Calculated properties

Cu2GeHgSe2Te2 [#5] / Boltzmann equation in r²SCAN (remark: without scattering by electrons) / direction-averaged lattice contribution to the thermal conductivity at room temperature from Boltzmann transport theory at the r2SCAN level 1.88 W/mK / 300 K lattice thermal conductivity (LTC) in the lowest-κ direction from r2SCAN Boltzmann transport calculations 1.63 W/mK / ratio of κ_L in the most conductive direction to that in the least conductive at room temperature (Boltzmann transport, r²SCAN) 1.24
B2InNSb2 [#156], with the lattice vectors of GaB2NSb2 / DFT (PBEsol) / second-order elastic constant C33 294.3 GPa / second-order elastic constant C44 40.31 GPa / Hill-averaged Poisson ratio 0.314 / v_L (polycrystal) 5.729 km s⁻¹ / polycrystalline transverse sound velocity 2.982 km s⁻¹ / elastic Debye temperature θ_D 394.0 K
BiUTiO6 [P-31c] / r²SCAN+U / local magnetic moment on U 0.90 Bohr magnetons
Ge2InSbTe5 [#156] / r²SCAN+rVV10 / density 6.32 g cm⁻³ / energy relative to the most stable decomposition products 44 meV atom⁻¹ / cohesive energy (E_coh) 3.05 eV/atom / electronic density of states at the Fermi level N(E_F) 0.07 per eV per atom [lab value: Ge2InSbTe5 (trigonal, P-3m1): density 6.4356 g/cm³ (X-ray density from lattice parameters)]
As2Ca2Ni [#36] / hybrid DFT (HSE06) / maximum magnitude of the atomic-sphere moment μ(Ni) 1.12 Bohr magnetons
TbTe2Tl [#166], p-type conduction / hybrid DFT (HSE06) / thermoelectric power at 600 K and a carrier density of 1e+18 cm⁻³ 380 μV/K / thermoelectric power at 600 K and a carrier density of 1e+19 cm⁻³ 193 μV/K / thermoelectric power at 600 K and a carrier density of 1e+20 cm⁻³ 66 μV/K
Ba2SrSeO6 [Fm-3m], Sr on Ba's site, in the growth that favours it most / r²SCAN with HSE06 band edges (remark: further charges may be stable) / formation energy E_f of the defect with charge 0 for a Fermi level at the top of the valence band 0.36 eV
ZrTiAgAu [P4mm] / DFT (r2SCAN) / heat of formation -0.30 eV/atom